Computed values

| Formula | Space group | Method | Result |
|---|---|---|---|
| Sn2Ge2SeSTe2 | Pm, monoclinic | DFT (LDA) | unit cell volume 202.7 Å³; number of formula units Z 1 |
| MoGeO2 | C2/m, monoclinic | DFT (LDA) | unit cell volume 91.46 Å³; number of formula units Z 2 |
| Heusler Rh2MnGe | Fm-3m | LAK | unit cell volume 230.6 Å³; number of atoms in the cell 16 |
| NbTa2W3 | P4/mmm, tetragonal | DFT (r2SCAN) | unit cell volume 100.8 Å³; number of atoms in the cell 6 |